Calculated properties

## O8V3Zr [Pc, No. 7], temperature: 300, mass of: Zr, mass: 178.5
Boltzmann equation in r2SCAN+U, with Zr's mass set to 178.5 results
remark: without scattering by spins
κ_lat,b(300 K) from r²SCAN+U BTE calculations with the mass of one atomic species changed: 3.53 W/m·K
phonon thermal conductivity in the c direction at 300 K from the BTE with r2SCAN+U force constants and an artificial mass for one element: 4.67 W/m·K